Calculated properties

Crystal & Space group & Case & Method & Remark & Result \\
\hline
Zr2Al5Si & P-4m2 & - & r2SCAN meta-GGA & - & formation energy from the elements -0.50 eV atom⁻¹ \\
tetragonal Al$_4$NP$_2$As & P$\bar{4}$m2 & - & GGA-PBEsol & - & G$_{Hill}$ 48.88 GPa; E$_{Hill}$ 125.7 GPa; C11 179.3 GPa; C12 55.66 GPa; C13 75.31 GPa \\
monoclinic K$_2$Cu$_2$PuTe$_4$ & C2/m & - & r2SCAN+rVV10 & - & EFG V$_{zz}$ (K) -0.67 ×10²¹ V/m²; asymmetry parameter of the electric field gradient at K 0.05; magnitude of e²qQ/h at the K site 0.971 MHz; highest ν$_{NQR}$(K) 0.485 MHz; EFG V$_{zz}$ (Cu) -1.12 ×10²¹ V/m²; asymmetry parameter of the electric field gradient at Cu 0.84 \\
hexagonal W$_3$MoTe$_6$Se$_2$ & P$\bar{6}$m2 & at 300 K & r2SCAN+rVV10 & - & median mean free path of heat-carrying phonons 130 nm; median v$_g$ of heat-carrying phonons 2.3 km/s; median heat-carrier lifetime 48 ps \\
NiSi2 on Si(001), with segregated W & - & - & r2SCAN with HSE06 band edges & this method failed its lab check & electron barrier height 0.34 eV; hole barrier height 0.78 eV \\
rhombohedral KUF$_6$ & R$\bar{3}$ & - & HISS & - & magnetic moment per atom 0.12 μB per atom \\
tetragonal Pd$_{12}$AlSn$_3$ & P4/mmm & - & r2SCAN meta-GGA & - & bulk resistivity times mean free path along the axis where the product is largest 21.9 ×10⁻¹⁶ Ω m² \\
monoclinic Mn(HF$_2$)F$_3$ & C2/c & - & HSE06 hybrid DFT & - & size of the largest magnetic moment inside any manganese atomic sphere 2.43 Bohr magnetons \\
hexagonal La$_3$MnAl$_3$Sn$_2$ & P$\bar{6}$2m & - & r2SCAN meta-GGA & - & d ln M/d ln V 0.50; K 63.0 GPa \\
rhombohedral Hf$_2$CBi$_2$ & R$\bar{3}$m & - & r2SCAN+rVV10 & - & theoretical monolayer bandgap E$_g$ 0.00 eV \\
orthorhombic ScCoAl$_2$ & Pnma & - & r2SCAN meta-GGA & - & formation energy from the elements -0.52 eV atom⁻¹ \\
chalcopyrite-type zinc tin antimonide & - & +3.6% biaxial strain in the (001) plane & DFT-LDA & - & frequency of the lowest Γ-point optical mode (negative values denote imaginary frequencies) 48.07 cm^-1 \\
orthorhombic CsYCdSe$_3$ & Cmcm & magnesium incorporated on the yttrium sublattice (MgY) & HSE06 hybrid DFT & - & (1+/1-) level relative to the valence band maximum 0.65 eV; (1+/1-) level's depth below the conduction band minimum 2.48 eV \\
Ta2NiTeSe4 & Cmcm & - & HSE06 hybrid DFT & - & theoretical energy gap including spin-orbit interaction 0.00 eV \\
SrMoO$_4$ (001)/ZnGeN$_2$ (010) & - & - & r2SCAN+rVV10 & - & work of separation W$_{sep}$ 1.61 J/m2; shortest film–substrate distance 1.81 Å; interface dipole -0.424 eV \\
triclinic TaNbAsP & P1 & hafnium incorporated on the niobium sublattice (HfNb) (next to 2 As and 4 P), 1 in 12 & optB86b-vdW & doubtful: it includes the strain energy of another functional's geometry & ΔE$_{sub}$ -0.44 eV \\
Ca2MgS3 & Immm & - & SevenNet-0 (machine-learned potential) & - & G$_{Hill}$ 30.85 GPa; E$_{Hill}$ 79.55 GPa; isotropic Poisson ratio (VRH) 0.289; speed of sound (longitudinal, polycrystalline) 6.360 km/s; polycrystalline shear wave velocity 3.462 km/s; Θ$_D$ (elastic) 413.0 K \\
trigonal Sr$_2$Au$_7$Ga$_{12}$ & P$\bar{3}$ & - & r2SCAN meta-GGA & - & density of states at the Fermi energy including spin-orbit interaction 0.33 per eV per atom \\
monoclinic Nb$_3$Ni$_5$Sb$_5$ & C2 & - & r2SCAN meta-GGA & - & volume 19.6 Å3/atom \\
BaV2O6 & C2/m & - & r2SCAN shifted to the HSE06 gap & - & direct absorption edge (α = 1 μm⁻¹) 4.55 eV; theoretical blueshift of the absorption onset from the bandgap 0.02 eV; direct absorption edge (α = 10 μm⁻¹) 4.57 eV; direct contribution to the absorption coefficient at 589 nm 0.00 per μm; η$_{max}$ of an ideal 0.5 μm thick solar cell (direct transitions only) 0.0 % \\
monoclinic Na$_3$SiSe$_4$ & P2$_1$/c & antimony incorporated on the selenium sublattice (SbSe), site 4e at 0.48 0.15 0.22 & HSE06 hybrid DFT & - & (1+/0) level relative to the valence band maximum 0.92 eV; (1+/0) level's depth below the conduction band minimum 1.81 eV; (0/1-) level relative to the valence band maximum 1.65 eV; (0/1-) level's depth below the conduction band minimum 1.09 eV \\
L10 NiCu & - & (100) surface plane & r2SCAN meta-GGA & - & surface energy 2.08 J/m2 \\
orthorhombic La$_2$CuN & Cmcm & - & r2SCAN meta-GGA & - & density of electronic states at ε$_F$ 0.48 per eV per atom \\
monoclinic HfZr$_5$N$_8$ & P2$_1$/m & (302) surface plane & r2SCAN meta-GGA & may be polar & surface energy 1.90 J/m2 \\